First-principles data

* SrNiIn4 (space group Cmcm): r²SCAN vibrational free energy at 50 K 19 meV/atom, vibrational free energy at 100 K 12 meV/atom, vibrational free energy at 200 K -16 meV/atom, vibrational free energy at 298 K -56 meV/atom, vibrational free energy at 600 K -223 meV/atom, vibrational free energy at 1000 K -504 meV/atom